Calculated properties

## Co2Ni2AsP3 [Pmm2]
PET-OMat-S (machine-learned potential) results
volume of the unit cell: 101.5 Å³
number of atoms in the cell: 8